intermetallic MnCo$_2$Al$_3$ [P4/mmm] by DFT-r2SCAN → net moment 0.00 μB per atom